1. BaCa$_{2}$ZnS$_{4}$ (space group Cmcm, orthorhombic), Vac$_{S}$ center, 4a (0, 0, 0): r²SCAN with HSE06 band edges (remark: further charges may be stable; The perfect crystal gains by a distortion that a defect or a carrier set off in another calculation, so it is probably unstable at 0 K, and these numbers are for the undistorted form) transition level above valence band (+2/+1) 2.18 eV, transition level below conduction band (+2/+1) 0.87 eV
2. InGeTe$_{3}$ (space group P$\bar{3}$1m, trigonal), Br$_{Te}$ center: HSE06 (remark: further charges may be stable) transition level above valence band (+1/-1) 0.98 eV, transition level below conduction band (+1/-1) 0.07 eV
3. 3R-MoSeS (space group R3m), S vacancy: DD-RSH-CAM transition level above valence band (0/-1) 0.73 eV, transition level below conduction band (0/-1) 0.61 eV, transition level above valence band (-1/-2) 1.22 eV, transition level below conduction band (-1/-2) 0.12 eV
4. Na$_{2}$PtH$_{6}$ (space group Fm$\bar{3}$m, cubic), Vac$_{H}$ center: r²SCAN with HSE06 band edges transition level above valence band (+1/0) 2.33 eV, transition level below conduction band (+1/0) 2.28 eV, transition level above valence band (0/-1) 3.86 eV, transition level below conduction band (0/-1) 0.74 eV
5. a-LaAlO (atomic ratio La:Al:O = 20:20:60), H$_{O}$ center, averaged over sites: r2SCAN (remark: the same calculation in HSE06 failed its lab check; a learned potential made the glass) transition level above valence band (+1/0) 3.93 eV, transition level above valence band (0/-1) 3.77 eV, transition level above valence band (+1/-1) 3.85 eV
6. Ga$_{2}$SiS (space group I$\bar{4}$2d, tetragonal), S$_{Ga}$ center: HSE06 transition level above valence band (+1/0) 0.18 eV, transition level below conduction band (+1/0) 1.93 eV, transition level above valence band (0/-1) 0.53 eV, transition level below conduction band (0/-1) 1.59 eV
7. InGaZnO$_{4}$ (IGZO) (space group P2/m, monoclinic), (Li$_{Zn}$–Li$_{Zn}$) defect complex, ordered alloy: PBE0 (remark: the host may rearrange around Li_Zn–Li_Zn(0)) transition level above valence band (0/-1) 1.06 eV
8. monoclinic zirconium dioxide (space group P2$_{1}$/c, monoclinic), La$_{Zr}$ center: r2SCAN (remark: the host may rearrange around La_Zr(+1)) transition level above valence band (+1/0) -0.12 eV